Calculated properties

r2SCAN+rVV10 predicts that K3AgU2S6 [C2/m] has a field gradient Vzz (Ag) of 2.87 ×10²¹ V/m² and a field gradient's asymmetry (Ag) of 0.35.
DFT (PBEsol) predicts that CrPd2PtNi4 [P4/mmm] (remark: not the ground state) has a net moment of 0.1 μB/atom.
HSE06 hybrid DFT gives LiLa2TaO6 [P21/c] a theoretical least direct gap of 5.68 eV, a theoretical band gap with spin-orbit coupling of 5.63 eV, a density of 7.20 g/cm³ and an energy above competing phases of 9 meV/atom.
r2SCAN meta-GGA gives NbCuAl [I4mm] a mean interband ε2 from 800 to 2500 nm of 32.
r2SCAN+rVV10 predicts that USbTe [P4/nmm] has a mean Bader basin volume (U) of 22.6 Å³, a mean Bader basin volume (Sb) of 28.6 Å³ and a mean Bader basin volume (Te) of 35.2 Å³.
r2SCAN meta-GGA gives Mo2MnSnN [P4/mmm] a magnetisation of 0.31 T and a spin polarisation at Fermi level of 10 %.
r2SCAN meta-GGA gives La2Pt4AlSn3 [P-4m2] an energy of formation of -1.0 eV/atom.
HSEsol gives In5Al3P4Sb4 [R3m] (-0.8% biaxial strain in the (0001) plane) a theoretical smallest direct gap of 0.246 eV, an energy relative to the unstrained cell of 1.411 meV/atom and a mean in-plane stress, positive in tension of -1.057 GPa.
r2SCAN shifted to the HSE06 gap predicts that TlV5Se8 [Cm] has a theoretical onset above band gap of 0.07 eV, an onset of direct absorption at 10 per μm of 1.15 eV, a direct absorption at 589 nm of 29 per μm and an efficiency of an ideal solar cell 0.5 μm thick by direct absorption of 26.2 %.
r2SCAN meta-GGA gives CaY2AlN [P4/mmm] a states at the Fermi level of 0.11 per eV per atom.
r2SCAN+D3(BJ)-ATM gives Ta substituting for Ge (TaGe) (site 2 of 2) in α-Ge3N4 (1 in 12) a substitution energy of 0.0 eV.
r2SCAN+rVV10 gives CsRb2Br3 [P-3m1] a mean Bader charge (Cs) of 0.83 e, a mean Bader charge (Rb) of 0.84 e and a mean Bader charge (Br) of -0.84 e.
r2SCAN meta-GGA gives O3-NaRhO2 (at 300 K) a frequency below which heat is carried in 100 nm grains (50%) of 147 cm-1 and a frequency below which heat is carried in 100 nm grains (90%) of 248 cm-1.
HSE06+SOC gives hole carriers in Li2BaMg2Ge2 [R-3m] a highest power factor over relaxation time (300 K) of 4.8 ×10¹⁰ W/(m K² s), a highest power factor over relaxation time (600 K) of 12 ×10¹⁰ W/(m K² s) and a highest power factor over relaxation time (900 K) of 23 ×10¹⁰ W/(m K² s).
r2SCAN+rVV10 predicts that the Al(111)–monolayer α-In2Se3 (tetrahedral In down) interface has a unrelaxed work of separation of 0.329 J/m², a spacing of 3.33 Å, a work function of the contact of 4.15 eV and a change of vacuum level on adding the sheet of 1.39 eV.
DFT (PBEsol) gives Lu2IrCo [P4/mmm] (at 5 GPa) a net moment of 0.1 μB/atom.
RPA@r2SCAN gives ZrCdIn2 [P4/mmm] an energy of formation of -0.3 eV/atom.
optPBE-vdW gives La3SnO2 [I4/mmm] a density of states within about 0.4 eV of the Fermi level of 0.474 states/eV per atom.
r2SCAN meta-GGA gives RhRuF6 [R-3] a field gradient Vzz (Rh) of -0.45 ×10²¹ V/m², a field gradient's asymmetry (Rh) of 0.12, a field gradient Vzz (Ru) of 17.7 ×10²¹ V/m², a field gradient's asymmetry (Ru) of 0.01, a quadrupole coupling size (Ru) of 197 MHz and a highest NQR line (Ru) of 59.1 MHz.
DFT (PBEsol) predicts that Ba2Sb3AsBi2 [P1] has a highest zone-centre vibration of the computed cell of 180.9 cm⁻¹ and an energy of mixing from BaAs2Bi and BaSb2Bi in the C2/m structure of 5.059 meV/atom.
r2SCAN meta-GGA predicts that MoPt3Si5 [P3m1] has a volume of 16 Å³/atom.
r2SCAN meta-GGA gives LaNi3AuGa [P2/m] an elastic constant (C11) of 194 GPa, an elastic constant (C12) of 109 GPa, an elastic constant (C13) of 94.5 GPa, an elastic constant (C22) of 222 GPa, an elastic constant (C23) of 84.0 GPa and an elastic constant (C33) of 197 GPa.
r2SCAN+rVV10 predicts that La5SbTe5 [C2/m] has a nearest neighbours (La–Te) of 3.18 Å and a nearest neighbours (La–Sb) of 3.20 Å.
r2SCAN+rVV10 predicts that Sr3Au4Sb2 [C2/m] has a volume of 27 Å³/atom.
r2SCAN meta-GGA gives BiTiF6 [R-3] (remark: doubtful) a lattice constant a of 5.343 Å and a lattice constant c of 15.02 Å.
r2SCAN meta-GGA gives Nb2VSi6 [C222] a unscreened plasma energy of free electrons of 3.16 eV, a least unscreened plasma energy over polarisations of 2.77 eV, a lowest plasmon of 20.57 eV, a sunlight absorbed by an opaque piece of 50 %, a daylight through a 10 nm film of 17 % and a width of hyperbolic range of 0.00 eV.
r2SCAN meta-GGA gives Zr3TiCu2 [P4mm] a wavelength (dip in reflectance) of 610 nm and a reflectance (dip in reflectance) of 57 %.
r2SCAN+rVV10 gives LaYAs [I4/mmm] a field gradient Vzz (As) of -1.05 ×10²¹ V/m², a field gradient's asymmetry (As) of 0.00, a quadrupole coupling size (As) of 7.89 MHz and a highest NQR line (As) of 3.95 MHz.
r2SCAN meta-GGA predicts that Ti2GeSi3 [C2221] has a reflectance (450 nm) of 47 %, a reflectance (550 nm) of 50 %, a reflectance (633 nm) of 50 % and a reflectance (650 nm) of 50 %.
r2SCAN meta-GGA gives Rb2AgSc3F12 [R-3m] a mean Bader charge (Rb) of 0.94 e, a mean Bader charge (Ag) of 0.80 e, a mean Bader charge (Sc) of 2.25 e and a mean Bader charge (F) of -0.79 e.
r2SCAN+rVV10 predicts that KPbBr3 [R3c] has a nearest neighbours (Pb–Br) of 3.01 Å and a nearest neighbours (K–Br) of 3.23 Å.
Boltzmann equation in the hybrid HSE06 gives TiGe2O6 [P42/mnm] (temperature: 300) a mean lattice thermal conductivity at 300 K by the Boltzmann equation in HSE06 of 17.98 W/(m K), a lattice thermal conductivity in HSE06 at 300 K in the worst direction of 16.2 W/(m K), a ratio of the best direction's lattice thermal conductivity to the worst's at 300 K by the Boltzmann equation in HSE06 of 1.33, a mean width of the phonons, as a share of their frequency, at 300 K by the Boltzmann equation in HSE06 of 1.67 % and a share of the lattice thermal conductivity that is tunnelling between modes at 300 K by the Boltzmann equation in HSE06 of 4.20 %.